Calculated properties

formula  symmetry  system  method  remark  result
MgGa2S4  R-3m  -  r2SCAN+rVV10  -  effective mass of electrons in the (001) plane 0.20 m0; me*[001] 0.37 m0
geikielite (MgTiO3)  R-3  -  r²SCAN  -  total magnetic moment per atom 0.00 μB per atom
Sr5P8  C2/m  T = 600 K  r2SCAN+rVV10  -  cubic force at classical thermal amplitudes (% of harmonic) 26; percentage contribution of four-phonon processes to the scattering of heat-carrying phonons 15; tunnelling contribution as a percentage of thermal conductivity 13
vacancy-ordered double perovskite Rb2SnCl6  Fm-3m  Sr substituting for Rb, 1 in 8  PBEsol  doubtful: a label or description may not fit the structure that was computed  ⟨dNN⟩ (dopant site, 12-fold coordination) 3.420 Å